Calculated properties

## CdGeN2 in Pna21, interstitial H
HSE06 results
transition level above valence band (+1/0): 2.25 eV
transition level below conduction band (+1/0): 0.02 eV

## WP3O9 in Cc
HSE06 results
sizes of the largest moments within atomic spheres (W): 1.51 μB

## cubic ZrRhCuSn in F4̄3m
MACE-MPA-0 (machine-learned potential) results
lowest optical phonon at the zone centre (negative if imaginary): 107.1 cm⁻¹

## tetragonal Y₂PSe in I4₁/amd
r2SCAN results
interband ε2 (3 eV): 4.2
interband ε2 (5 eV): 7.8

## Ba4Au3Si20 in Pm-3n
r2SCAN results
nearest neighbours (Si–Si): 2.40 Å
nearest neighbours (Au–Si): 2.47 Å
nearest neighbours (Ba–Si): 3.33 Å

## hexagonal Ta₄AlC₃(0001) with a trigonal PtTe₂(0001) overlayer
r2SCAN+rVV10 results
work of separation: 2.14 J/m²
shortest distance across: 2.72 Å
contact potential: -0.410 eV

## tetragonal Li₂BeGeS₄ in I4̄, temperature: 300
r2SCAN results
lattice thermal conductivity in its best direction at 300 K by the Boltzmann equation in r2SCAN: 17.02 W/(m K)
mean lattice thermal conductivity with one isotope of each element at 300 K by the Boltzmann equation in r2SCAN: 15.26 W/(m K)
share of the heat-carrying phonons' scattering that is by four-phonon collisions at 300 K by the Boltzmann equation in r2SCAN: 7.6 %
free path beyond which half of the heat is carried at 300 K by the Boltzmann equation in r2SCAN: 93.6 nm
lattice thermal conductivity along a at 300 K by the Boltzmann equation in r2SCAN: 13.43 W/(m K)
lattice thermal conductivity along b at 300 K by the Boltzmann equation in r2SCAN: 13.43 W/(m K)

## BaAg2PdF6 in C2/m, interstitial H
r2SCAN with HSE06 band edges results
transition level above valence band (+1/0): 1.88 eV
transition level below conduction band (+1/0): 1.42 eV
transition level above valence band (0/-1): 2.72 eV

## tetragonal KLiU₂S₅ in I4/mcm
r2SCAN results
hole mass (in the ab plane): 5.4 m_e
hole mass (along c): 18 m_e

## Hf3Si2 in P4/mbm, dilute Ir solute
r2SCAN results
remark: it replaces Si; with a chemical potential of -1.33 eV for the replaced atom
heat of solution from its element: -0.58 eV

## monoclinic Tl₂SrPaBr₈ in P2/m
r2SCAN+rVV10 results
mean Bader charge (Tl): 0.71 e
mean Bader charge (Sr): 1.61 e
mean Bader charge (Pa): 2.33 e
mean Bader charge (Br): -0.67 e

## orthorhombic C₃H₅N in Pnma
r2SCAN+rVV10 results
energy above hull: 175 meV/atom
cohesive energy: 4.46 eV/atom
density: 1.11 g/cm³

## rhombohedral Ba₂Mg(BO₃)₂ in R3̄m, temperature: 300 K
r2SCAN results
median free path (heat carriers): 9.0 nm
median speed (heat carriers): 2.5 km/s
median lifetime (heat carriers): 3.5 ps

## monoclinic La₃CuAl in C2/m
r2SCAN results
reflectance (450 nm): 60 %
reflectance (550 nm): 62 %
reflectance (633 nm): 61 %
reflectance (650 nm): 62 %

## tetragonal ErBi₂O₄Br in P4/mmm
r2SCAN results
bulk over shear modulus: 1.77
longitudinal sound speed: 3.91 km/s
transverse sound speed: 2.22 km/s
mean sound speed: 2.47 km/s
Debye temperature: 285 K
minimum lattice thermal conductivity: 0.70 W/(m K)

## monoclinic Te₂O₅(001) with a cubic Ag(111) overlayer
r2SCAN+rVV10 results
shortest distance across: 2.29 Å
interface dipole: -0.924 eV

## Ti(PO4)F in C2/c, electrons
HSE06 + SOC results
Seebeck coefficient at 300 K (doping 1e+18 per cm³): -674 μV/K
Seebeck coefficient at 300 K (doping 1e+19 per cm³): -476 μV/K
Seebeck coefficient at 300 K (doping 1e+20 per cm³): -283 μV/K
Seebeck coefficient at 300 K (doping 1e+21 per cm³): -117 μV/K

## orthorhombic Cs₂RbMgH₅ in Immm
r2SCAN shifted to the HSE06 gap results
refractive index at 589 nm (along a): 1.86
refractive index at 589 nm (along b): 1.80
refractive index at 589 nm (along c): 1.84

## rhombohedral Sr₃MgPdO₆ in R3̄c, hole transport
r2SCAN + SOC results
Seebeck coefficient at 300 K (doping 1e+18 per cm³): 718 μV/K
Seebeck coefficient at 300 K (doping 1e+19 per cm³): 520 μV/K
Seebeck coefficient at 300 K (doping 1e+20 per cm³): 322 μV/K
Seebeck coefficient at 300 K (doping 1e+21 per cm³): 128 μV/K

## rhombohedral CdGaPS in R3m, phosphorus-on-sulfur antisite defect
r2SCAN with HSE06 band edges results
remark: further charges may be stable
transition level above valence band (0/-1): 0.62 eV
transition level below conduction band (0/-1): 1.51 eV

## wurtzite CdS in P6₃mc, tin replacing cadmium, 1-in-24 replacement
rMS-RPBEl results
substitution energy: 1.22 eV

## cubic LiBC₄N₄ in P4̄3m
PBEsol results
shear modulus (Hill average): 5.47 GPa
Young's modulus (Hill average): 15.44 GPa
elastic constant C11: 33.01 GPa
elastic constant C12: 26.97 GPa
elastic constant C44: 8.14 GPa

## rhombohedral CaHfO₃ in R3̄, CB electrons
r2SCAN + SOC results
highest power factor over relaxation time (300 K): 28 ×10¹⁰ W/(m K² s)
highest power factor over relaxation time (600 K): 54 ×10¹⁰ W/(m K² s)
highest power factor over relaxation time (900 K): 66 ×10¹⁰ W/(m K² s)

## tetragonal AgMgInF₆ in P4₂nm, CB electrons
HSE06 + SOC results
Seebeck coefficient at 300 K (doping 1e+18 per cm³): -410 μV/K
Seebeck coefficient at 300 K (doping 1e+19 per cm³): -219 μV/K
Seebeck coefficient at 300 K (doping 1e+20 per cm³): -71 μV/K

## La₂Sn₂O₇ pyrochlore
r2SCAN results
calculated Kane energy of the transition across the least direct gap: 0.00 eV

## monoclinic KSb₂ in C2/m, CB electrons
HSE06 + SOC results
Seebeck coefficient at 300 K (doping 1e+18 per cm³): -335 μV/K
Seebeck coefficient at 300 K (doping 1e+19 per cm³): -155 μV/K
Seebeck coefficient at 300 K (doping 1e+20 per cm³): -69 μV/K
Seebeck coefficient at 300 K (doping 1e+21 per cm³): -27 μV/K

## Sc₂Pt on ZnS(001)
r2SCAN results
interface energy: -0.84 J/m²

## cubic MnFeAs in F4̄3m
r2SCAN results
density: 6.95 g/cm³
energy above competing phases: 216 meV/atom
cohesive energy: 3.67 eV/atom
states at Fermi level: 0.19 per eV per atom

## hexagonal Ti₅Ge₃ in P6₃/mcm
PBEsol results
logarithmic mean energy of the phonons that couple: 21.3 meV
product of λ and the phonons' mean square energy: 150 meV²

## triclinic C₁₆H₁₆HgN₂O₈S₂ in P1̄
r2SCAN+rVV10 results
electrons per atom (filled shells, C 2p): 2.8
band centre from the valence band top (filled shells, C 2p): -4.95 eV
electrons per atom (filled shells, O 2p): 4.5
band centre from the valence band top (filled shells, O 2p): -3.21 eV
electrons per atom (filled shells, S 3p): 3.7
band centre from the valence band top (filled shells, S 3p): -3.90 eV

## triclinic Na₂BeGeSe₃S in P1, ε_biax = +0.75% in the (001) plane
r2SCAN results
lattice constant a: 6.364 Å
lattice constant b: 6.349 Å
lattice constant c: 6.436 Å
density: 3.501 g/cm³
mean distance to the nearest neighbour: 2.350 Å
shortest distance from Na to its first shell of neighbours: 2.781 Å

## hexagonal Ti₃V₂P₃ in P6₃/mcm
r2SCAN results
states at the Fermi level: 0.70 per eV per atom